* HgC12N6H8Br2 [P-1], holes: HSE06+SOC peak τ-scaled power factor σS²/τ at 300 K 8.6 ×10¹⁰ W/(m K² s), peak τ-scaled power factor σS²/τ at 600 K 13 ×10¹⁰ W/(m K² s), peak τ-scaled power factor σS²/τ at 900 K 14 ×10¹⁰ W/(m K² s)